Calculated properties

ZnPtF₅ (C2/c)
functional: r²SCAN
electron DOS mass m_de: 9.0 m0
effective density of states in the conduction band at 300 K: 6.8e+20 cm^-3
energy distance to the next-lowest conduction band with the same spin orientation: 0.52 eV
effective mass of holes: 0.69 m0
density-of-states mass m_d* for holes: 7.9 m0
effective valence band density of states (300 K): 5.6e+20 cm^-3

Pr₂RhNpO₈ (P-1)
functional: r²SCAN
electron DOS mass m_de: 4.7 m0
effective density of states in the conduction band at 300 K: 2.5e+20 cm^-3
energy distance to the next-lowest conduction band with the same spin orientation: 1.10 eV
exchange splitting between the conduction band minima of the two spin channels: 1.16 eV
effective mass of holes: 5.0 m0
density-of-states mass m_d* for holes: 4.5 m0